Computed values

Formula & Space group & Theory & Remark & Heat of formation [eV per atom] & observed \\
\hline
La-Au compound La$_3$Au & P4/mmm, No. 123 & DFT (r2SCAN) & - & -0.41 & - \\
Ca-Pt compound Ca$_2$Pt & Fm$\bar{3}$m, No. 225 & DFT (r2SCAN) & - & -0.80 & - \\
niobium molybdenum tungsten selenide (NbMoW$_2$Se$_8$) & Pmm2, No. 25 & DFT-LDA & - & -0.66 & - \\
yttrium aluminum carbide (YAl$_2$C$_2$) & P$\bar{3}$m1, No. 164 & DFT (r2SCAN) & - & -0.41 & - \\
HgBe4Te5 & I-4 & LAK & doubtful: it includes the strain energy of another functional's geometry & -0.27 & - \\
InOBr & P4/nmm & vdW-DF3-opt2 & - & -1.13 & - \\
PbSeO$_3$ & P4$_1$, No. 76 & DFT (r2SCAN) & - & -1.10 & PbSeO3 (P21/m): formation enthalpy = -532.08 kJ/mol (single crystal, 298 K, solution calorimetry) \\
InGaNAs & R3m & DFT (PBEsol) & - & 0.18 & - \\
lithium vanadium fluoride (Li$_3$VF$_6$) & C2/m, No. 12 & r2SCAN+U & - & -3.17 & - \\
iron fluoride (FeF$_4$) & R$\bar{3}$, No. 148 & r2SCAN+U+rVV10 & - & -2.07 & - \\
HfGeTi$_2$O$_8$ & I$\bar{4}$m2, No. 119 & SevenNet-l3i5 (machine-learned potential) & - & -2.55 & - \\
BaNH & Pnma, No. 62 & DFT (r2SCAN) & - & -0.73 & BaNH (Fm-3m): formation enthalpy = -53.8 kcal/mol, or -0.778 eV/atom (298 K) \\
Al3P2Sb & P3m1 & PET-OMat-S (machine-learned potential) & - & -0.39 & - \\
manganese fluoride (MnF$_3$) & P312, No. 149 & r2SCAN+U & - & -2.74 & MnF3 (C2/c): formation enthalpy = -1071 kJ/mol (298.15 K) \\
manganese nickel zinc boride (Mn$_4$NiZnB$_4$) & Pmm2, No. 25 & DFT (r2SCAN) & - & -0.36 & - \\
calcium zinc phosphide (CaZn$_2$P$_2$) & P$\bar{3}$m1, No. 164 & DFT (r2SCAN) & - & -0.85 & - \\